Task: estimate the r2SCAN result for magnesium vanadium nitride (Mg2VN3) (C2/c).
Answer: cell volume per atom 11 Å3/atom